Simulation summary

Al2SrTe2Se2 (Cccm), temp. 300 K by r²SCAN+rVV10 -> κL along a 1.9 W m⁻¹ K⁻¹, κL along b 0.85 W m⁻¹ K⁻¹, phonon thermal conductivity parallel to c 0.81 W m⁻¹ K⁻¹
Ca2Mo3O8 (P63mc), at 600 K by r²SCAN+U -> κL along a 3.9 W m⁻¹ K⁻¹, κL along b 3.9 W m⁻¹ K⁻¹, phonon thermal conductivity parallel to c 2.4 W m⁻¹ K⁻¹
Ba2HfTiO6 (P4mm), at 600 K by r²SCAN -> κL along a 3.5 W m⁻¹ K⁻¹, κL along b 3.5 W m⁻¹ K⁻¹, phonon thermal conductivity parallel to c 3.3 W m⁻¹ K⁻¹
Fe3Ge2O8 (P2_1/c), temp. 600 K by r²SCAN+U -> κL 3.6 W m⁻¹ K⁻¹, isotopically pure lattice thermal conductivity 3.6 W m⁻¹ K⁻¹, lattice thermal conductivity of a polycrystal with 100 nm grains 2.8 W m⁻¹ K⁻¹, phononic thermal diffusivity 1.1 mm²/s, CV/V 3.39 MJ/(m³ K), anharmonic phonon line width in % of frequency (heat-capacity-weighted average) 3.7
PbLi8O6 (R-3), temp. 300 K by r²SCAN -> κL 3.9 W m⁻¹ K⁻¹, isotopically pure lattice thermal conductivity 3.9 W m⁻¹ K⁻¹, lattice thermal conductivity of a polycrystal with 100 nm grains 2.9 W m⁻¹ K⁻¹, phononic thermal diffusivity 1.2 mm²/s, CV/V 3.35 MJ/(m³ K), anharmonic phonon line width in % of frequency (heat-capacity-weighted average) 6.5
PtCa8N4 (F-43m), temp. 300 K by r²SCAN -> κL 0.91 W m⁻¹ K⁻¹, isotopically pure lattice thermal conductivity 0.91 W m⁻¹ K⁻¹, lattice thermal conductivity of a polycrystal with 100 nm grains 0.85 W m⁻¹ K⁻¹, phononic thermal diffusivity 0.56 mm²/s, CV/V 1.63 MJ/(m³ K), anharmonic phonon line width in % of frequency (heat-capacity-weighted average) 5.2
BaBiSbO6 (P-31c), at 600 K by r²SCAN -> κL along a 2.9 W m⁻¹ K⁻¹, κL along b 2.9 W m⁻¹ K⁻¹, phonon thermal conductivity parallel to c 1.6 W m⁻¹ K⁻¹
6H-CoBa3Sb2O9, temp. 600 K by r²SCAN+U -> κL along a 1.2 W m⁻¹ K⁻¹, κL along b 1.2 W m⁻¹ K⁻¹, phonon thermal conductivity parallel to c 1.2 W m⁻¹ K⁻¹
MgMnSnO4 (Imma), at 600 K by r²SCAN+U -> κL 7.9 W m⁻¹ K⁻¹, isotopically pure lattice thermal conductivity 7.9 W m⁻¹ K⁻¹, lattice thermal conductivity of a polycrystal with 100 nm grains 4.8 W m⁻¹ K⁻¹, phononic thermal diffusivity 2.5 mm²/s, CV/V 3.18 MJ/(m³ K), anharmonic phonon line width in % of frequency (heat-capacity-weighted average) 3.1
ErCu3O8Se2Cl (Pmmn), temp. 300 K by r²SCAN -> κL 1.4 W m⁻¹ K⁻¹, isotopically pure lattice thermal conductivity 1.4 W m⁻¹ K⁻¹, lattice thermal conductivity of a polycrystal with 100 nm grains 1.3 W m⁻¹ K⁻¹, phononic thermal diffusivity 0.59 mm²/s, CV/V 2.38 MJ/(m³ K), anharmonic phonon line width in % of frequency (heat-capacity-weighted average) 6.3
CrBa2SbO6 (Fm-3m), temp. 600 K by r²SCAN+U -> κL 4.6 W m⁻¹ K⁻¹, isotopically pure lattice thermal conductivity 4.6 W m⁻¹ K⁻¹, lattice thermal conductivity of a polycrystal with 100 nm grains 3.4 W m⁻¹ K⁻¹, phononic thermal diffusivity 1.5 mm²/s, CV/V 2.98 MJ/(m³ K), anharmonic phonon line width in % of frequency (heat-capacity-weighted average) 3.7
Ba2GeP2 (P2_1/c), temp. 600 K by r²SCAN+rVV10 -> κL 1.2 W m⁻¹ K⁻¹, isotopically pure lattice thermal conductivity 1.2 W m⁻¹ K⁻¹, lattice thermal conductivity of a polycrystal with 100 nm grains 0.93 W m⁻¹ K⁻¹, phononic thermal diffusivity 0.84 mm²/s, CV/V 1.39 MJ/(m³ K), anharmonic phonon line width in % of frequency (heat-capacity-weighted average) 3.9
BeCdO2 (I-42d), temp. 600 K by r²SCAN -> κL 4.3 W m⁻¹ K⁻¹, isotopically pure lattice thermal conductivity 4.4 W m⁻¹ K⁻¹, lattice thermal conductivity of a polycrystal with 100 nm grains 3.2 W m⁻¹ K⁻¹, phononic thermal diffusivity 1.2 mm²/s, CV/V 3.60 MJ/(m³ K), anharmonic phonon line width in % of frequency (heat-capacity-weighted average) 4.0
CaCo2F6 (P-31m), at 300 K by r²SCAN+U -> κL along a 6.7 W m⁻¹ K⁻¹, κL along b 6.7 W m⁻¹ K⁻¹, phonon thermal conductivity parallel to c 4.8 W m⁻¹ K⁻¹
AlInS3 (Cmc2_1), temp. 600 K by r²SCAN+rVV10 -> κL 2.7 W m⁻¹ K⁻¹, isotopically pure lattice thermal conductivity 2.7 W m⁻¹ K⁻¹, lattice thermal conductivity of a polycrystal with 100 nm grains 1.8 W m⁻¹ K⁻¹, phononic thermal diffusivity 1.5 mm²/s, CV/V 1.80 MJ/(m³ K), anharmonic phonon line width in % of frequency (heat-capacity-weighted average) 4.2
Cu3O2H2F4 (P2_1/c), temp. 300 K by r²SCAN -> κL 2.9 W m⁻¹ K⁻¹, isotopically pure lattice thermal conductivity 2.9 W m⁻¹ K⁻¹, lattice thermal conductivity of a polycrystal with 100 nm grains 2.4 W m⁻¹ K⁻¹, phononic thermal diffusivity 1.0 mm²/s, CV/V 2.92 MJ/(m³ K), anharmonic phonon line width in % of frequency (heat-capacity-weighted average) 3.1
ZnBaS2 (Pnma), temp. 300 K by r²SCAN+rVV10 -> κL 1.4 W m⁻¹ K⁻¹, isotopically pure lattice thermal conductivity 1.4 W m⁻¹ K⁻¹, lattice thermal conductivity of a polycrystal with 100 nm grains 1.2 W m⁻¹ K⁻¹, phononic thermal diffusivity 0.89 mm²/s, CV/V 1.59 MJ/(m³ K), anharmonic phonon line width in % of frequency (heat-capacity-weighted average) 4.2
TlPt2S3 (P-3m1), at 600 K by r²SCAN -> κL 1.1 W m⁻¹ K⁻¹, isotopically pure lattice thermal conductivity 1.1 W m⁻¹ K⁻¹, lattice thermal conductivity of a polycrystal with 100 nm grains 0.93 W m⁻¹ K⁻¹, phononic thermal diffusivity 0.59 mm²/s, CV/V 1.81 MJ/(m³ K), anharmonic phonon line width in % of frequency (heat-capacity-weighted average) 3.9
YAsP4 (P21/m), at 600 K by r²SCAN -> κL along a 3.2 W m⁻¹ K⁻¹, κL along b 4.3 W m⁻¹ K⁻¹, phonon thermal conductivity parallel to c 4.3 W m⁻¹ K⁻¹
Y2BaSe4 (Pnma), temp. 300 K by r²SCAN+rVV10 -> κL along a 1.8 W m⁻¹ K⁻¹, κL along b 4.1 W m⁻¹ K⁻¹, phonon thermal conductivity parallel to c 1.9 W m⁻¹ K⁻¹
FeLa4OS6 (Cm), temp. 300 K by r²SCAN -> κL 0.77 W m⁻¹ K⁻¹, isotopically pure lattice thermal conductivity 0.77 W m⁻¹ K⁻¹, lattice thermal conductivity of a polycrystal with 100 nm grains 0.66 W m⁻¹ K⁻¹, phononic thermal diffusivity 0.46 mm²/s, CV/V 1.68 MJ/(m³ K), anharmonic phonon line width in % of frequency (heat-capacity-weighted average) 3.2
Sr3TeS2 (P-3m1), temp. 600 K by r²SCAN+rVV10 -> κL 2.2 W m⁻¹ K⁻¹, isotopically pure lattice thermal conductivity 2.2 W m⁻¹ K⁻¹, lattice thermal conductivity of a polycrystal with 100 nm grains 1.7 W m⁻¹ K⁻¹, phononic thermal diffusivity 1.6 mm²/s, CV/V 1.36 MJ/(m³ K), anharmonic phonon line width in % of frequency (heat-capacity-weighted average) 3.1
RhPtAgO4 (Imma), temp. 300 K by r²SCAN -> κL 6.5 W m⁻¹ K⁻¹, isotopically pure lattice thermal conductivity 6.5 W m⁻¹ K⁻¹, lattice thermal conductivity of a polycrystal with 100 nm grains 4.8 W m⁻¹ K⁻¹, phononic thermal diffusivity 2.6 mm²/s, CV/V 2.49 MJ/(m³ K), anharmonic phonon line width in % of frequency (heat-capacity-weighted average) 1.1
Sn2Yb2O7 (Fd-3m), temp. 600 K by r²SCAN -> κL 2.5 W m⁻¹ K⁻¹, isotopically pure lattice thermal conductivity 2.5 W m⁻¹ K⁻¹, lattice thermal conductivity of a polycrystal with 100 nm grains 1.9 W m⁻¹ K⁻¹, phononic thermal diffusivity 0.80 mm²/s, CV/V 3.09 MJ/(m³ K), anharmonic phonon line width in % of frequency (heat-capacity-weighted average) 6.9
Ba4GaTaO8 (Cmmm), at 300 K by r²SCAN -> κL along a 4.8 W m⁻¹ K⁻¹, κL along b 3.6 W m⁻¹ K⁻¹, phonon thermal conductivity parallel to c 4.6 W m⁻¹ K⁻¹
alpha-cristobalite GeO2 (P41212), at 600 K by r²SCAN -> κL 2.9 W m⁻¹ K⁻¹, isotopically pure lattice thermal conductivity 2.9 W m⁻¹ K⁻¹, lattice thermal conductivity of a polycrystal with 100 nm grains 2.4 W m⁻¹ K⁻¹, phononic thermal diffusivity 1.1 mm²/s, CV/V 2.51 MJ/(m³ K), anharmonic phonon line width in % of frequency (heat-capacity-weighted average) 4.9
Ga2BiS4 (P4/nnc), temp. 600 K by r²SCAN -> κL along a 1.6 W m⁻¹ K⁻¹, κL along b 1.6 W m⁻¹ K⁻¹, phonon thermal conductivity parallel to c 3.5 W m⁻¹ K⁻¹